Formula & Space group & Theory & Result \\
\hline
triclinic Mn3O7 & #2 & r²SCAN+U & volume of the conventional unit cell (Z = 2) 226.6 Å³ \\
K3Rb2AuO2Te & P-4m2 & TM & volume of the conventional unit cell (Z = 1) 279.6 Å³; volume per atom 31.06 Å³ \\
YNi3Ga4 & P4/mmm & r²SCAN & conventional cell volume (Z = 1) 124.5 Å³ \\
hexagonal LuCuGa & #194 & PET-OMAD-S (machine-learned potential) & unit-cell volume 105.0 Å³; number of formula units Z 2 \\
Ga2AlSbTe6 & R-3m & r²SCAN+rVV10 & cell volume V (hexagonal axes, 30 atoms) 867.0 Å³ \\
tetragonal Cu2BeSiSe4 & #82 & r²SCAN & unit-cell volume 314.6 Å³; number of atoms in the cell 16 \\
tetragonal Ca2Au4Zn3Ga & #115 & MACE-MPA-0 (machine-learned potential) & cell volume 207.6 Å³; number of atoms in the cell 10; volume per atom 20.76 Å³ \\
monoclinic InB2NSb2 & #8 & GGA-PBEsol & volume of the unit cell 215.6 Å³; number of formula units Z 2; volume per atom 17.97 Å³ \\
La5RhTe4 & R-3m & r²SCAN & volume of the unit cell (hexagonal axes) 1990 Å³; number of formula units Z 6; volume per atom 33.16 Å³ \\
tetragonal RuCu2Al6 & #139 & vdW-DF-cx & cell volume V 298.0 Å³; number of formula units Z 2 \\
trigonal Li7SbS2 & #156 & r²SCAN & unit cell volume (Z = 1) 169.6 Å³ \\
Au2SnBi2 & P21/m & r²SCAN & volume of the conventional unit cell 270.5 Å³; number of atoms in the cell 10; volume per atom 27.05 Å³ \\
cubic Sc9Hf8Co15 & #225 & r²SCAN & unit cell volume (128 atoms) 2061 Å³ \\
monoclinic Cs2Mn(SeO4)2·6H2O & #14 & r²SCAN+U & unit cell volume (Z = 2) 784.3 Å³ \\
tetragonal Re5RuAl7 & #129 & GGA-PBEsol & conventional cell volume (26 atoms) 362.7 Å³ \\
Li3AlSe3 & P2221 & r²SCAN+rVV10 & volume of the conventional unit cell 578.5 Å³; number of atoms in the cell 28; volume per atom 20.66 Å³ \\
In2ZrBr6 & Fm-3m & r²SCAN+rVV10 & unit cell volume (36 atoms) 1134 Å³ \\
triclinic V4Mo2O13 & #1 & r²SCAN+U & volume of the unit cell (Z = 1) 235.6 Å³; volume per atom 12.40 Å³ \\
tetragonal HfGa2 & #141 & r²SCAN & cell volume (24 atoms) 411.6 Å³ \\
tetragonal Rb2CdSnTe4 & #121 & HSE & cell volume V (Z = 2) 604.1 Å³; volume per atom 37.75 Å³ \\
trigonal La2HfO4 & #156 & r²SCAN & unit cell volume 975.5 Å³; number of formula units Z 8 \\
NbMo & Cmmm & RPBE & volume of the conventional unit cell (4 atoms) 68.21 Å³; volume per atom 17.05 Å³ \\
GaNbO4 & I-4m2 & r²SCAN & unit cell volume 145.5 Å³; number of atoms in the cell 12; volume per atom 12.13 Å³ \\
NbO2(CNO) & P1 & r²SCAN+rVV10 & cell volume V (Z = 2) 176.0 Å³ \\
tetragonal La5Cd2Sn & #140 & PET-OMat-S (machine-learned potential) & conventional cell volume (Z = 4) 1037 Å³ \\
trigonal Zr4Al2CO & #164 & MACE-MPA-0 (machine-learned potential) & cell volume 134.3 Å³; number of formula units Z 1 \\
hexagonal In2GaAlSe6 & #187 & PBEsol+D3(BJ)-ATM & unit cell volume 236.3 Å³; number of atoms in the cell 10; volume per atom 23.63 Å³ \\
monoclinic WMo2ReS8 & #8 & r²SCAN+D3(BJ) & unit cell volume 428.7 Å³; number of formula units Z 2; volume per atom 17.86 Å³ \\
orthorhombic ZnFeCr4O8 & #22 & r²SCAN+U & volume of the unit cell 584.6 Å³; number of atoms in the cell 56 \\
Ba5Ho8Mn4O21 & I4/m & r²SCAN+U & unit cell volume 1091 Å³; number of formula units Z 2 \\
tetragonal Zn2LaCP & #99 & MACE-MPA-0 (machine-learned potential) & volume of the unit cell (Z = 1) 91.38 Å³ \\
tetragonal FeAlN2 & #115 & r²SCAN & volume of the conventional unit cell 43.16 Å³; number of atoms in the cell 4; volume per atom 10.79 Å³ \\